First-principles data

[r2SCAN meta-GGA] La6InSb [P4/mmm]: minimum La–La interatomic distance = 3.54 angstrom, dNN(La–Sb) = 3.54 angstrom, dNN(La–In) = 3.57 angstrom
[r2SCAN+U] NiTcO3 [R3c]: elastic shear modulus = 96 GPa, Young's modulus of elasticity = 252 GPa
[PBEsol+U] Li2EuSiO4 [P3121]: optical permittivity ε_opt = 3.26, lattice contribution to the static dielectric constant = 5.78, optical index n = 1.81, linear birefringence = 0.010, reflectivity below the band gap = 0.082, optical polarizability = 9.22 Å³ per formula unit
[r2SCAN+rVV10] K8As2Se [Immm]: V/N = 34 Å³ per atom
[HSE06 hybrid DFT] MgHfPt4Zn2 [P4/mmm]: theoretical band gap Eg = 0.0 eV
[r2SCAN + SOC] La2YInO6 [P21/c], conduction-band electrons: Seebeck coefficient α for a doping density of 1e+18/cm³ at 300 K = -427 μV K⁻¹, Seebeck coefficient α for a doping density of 1e+19/cm³ at 300 K = -235 μV K⁻¹, Seebeck coefficient α for a doping density of 1e+20/cm³ at 300 K = -81 μV K⁻¹, Seebeck coefficient α for a doping density of 1e+21/cm³ at 300 K = -33 μV K⁻¹
[r2SCAN meta-GGA] TaMo5 [C2/m]: C44 = 99.2 GPa, C55 = 120 GPa, C66 = 99.5 GPa, C15 = 25.9 GPa, C25 = -1.2 GPa, C35 = -25.1 GPa
[r2SCAN meta-GGA] MgIn5 [C2/m]: Drude plasma frequency = 8.18 eV, Fermi velocity vF (rms) = 12.9 ×10⁵ m/s, electrical resistivity times electron MFP = 10.0 ×10⁻¹⁶ Ω m², ωp,min = 8.07 eV, maximum Drude plasma frequency = 8.24 eV, figure of merit ρλ along the optimal transport axis = 9.91 ×10⁻¹⁶ Ω m²
[r2SCAN meta-GGA] Mg4Bi2N [I4/mmm]: N(EF) with SOC = 0.20 per eV per atom
[r2SCAN+rVV10 with HSE06 band edges] BaTiO3(010) [Amm2]/GaAs(110) [F-43m] interface: hole barrier from BaTiO3 into GaAs = -3.47 eV, electron barrier from GaAs into BaTiO3 = -1.26 eV
[r2SCAN meta-GGA] Tl2Rh2US6 [C2/m]: 6s orbital population per Tl atom (occupied states) = 1.8, occupied Tl 6s band centre relative to the VBM = -5.57 eV, 6p orbital population per Tl atom (occupied states) = 0.9, 4d orbital population per Rh atom (occupied states) = 7.8, occupied Rh 4d band centre relative to the VBM = -3.19 eV, 6d orbital population per U atom (occupied states) = 2.5
[r2SCAN meta-GGA] Ba2RhZn4 [I4/mmm]: elastic shear modulus = 14.1 GPa, Young's modulus of elasticity = 37.7 GPa, Poisson ratio = 0.34, crystal density = 5.30 g/cm3, bulk modulus under hydrostatic loading = 37.4 GPa, elastic anisotropy index Aᵁ = 5.0
[r2SCAN meta-GGA] Ti6C3O2 [C2/m], (131) face: γ_surf = 1.8 J/m²
[r2SCAN meta-GGA] ZrPd6Zn5 [Cmmm]: incompressibility = 158 GPa
[r2SCAN+U] Ca2MnO3(PO4) [Cm]: elastic shear modulus = 29.9 GPa, Young's modulus of elasticity = 79.0 GPa, Poisson ratio = 0.32, crystal density = 3.08 g/cm3, bulk modulus under hydrostatic loading = 70.9 GPa, elastic anisotropy index Aᵁ = 2.9
[r2SCAN+rVV10] LiBH4·H2O [P21/c] (remark: without LO-TO splitting): highest Γ-point phonon frequency = 3595 1/cm